{"compound": "monoclinic Si4C3Ge", "space_group": "Cm", "method": "DFT (PBEsol)", "conventional cell volume (Z = 2) [Å³]": 201.1}
{"compound": "Al2MgO4 spinel", "space_group": "Fd-3m", "method": "MACE-MPA-0 (machine-learned potential)", "unit-cell volume [Å³]": 543.2, "number of formula units Z": 8, "volume per atom [Å³]": 9.699}
{"compound": "monoclinic Tl2LaAcTe4", "space_group": "P2/m", "method": "DFT (PBEsol)", "unit cell volume (Z = 1) [Å³]": 297.9}
{"compound": "rhombohedral Al4In3P4As3", "space_group": "R3m", "method": "DFT (PBEsol)", "unit cell volume (hexagonal axes, 42 atoms) [Å³]": 988.5, "volume per atom [Å³]": 23.54}
{"compound": "GaAlB2As4", "space_group": "Imm2", "method": "DFT (PBEsol)", "volume of the conventional unit cell [Å³]": 582.1, "number of formula units Z": 4}
{"compound": "monoclinic AgCu3Ba2O4", "space_group": "C2/m", "method": "PET-OMAD-S (machine-learned potential)", "unit-cell volume [Å³]": 333.1, "number of formula units Z": 2, "volume per atom [Å³]": 16.65}
{"compound": "monoclinic HgCdSe2", "space_group": "Cm", "method": "r2SCAN meta-GGA", "unit-cell volume [Å³]": 468.7, "number of formula units Z": 4}
{"compound": "tetragonal AlGa2Rh", "space_group": "P42/mnm", "method": "r2SCAN meta-GGA", "unit cell volume (16 atoms) [Å³]": 273.8}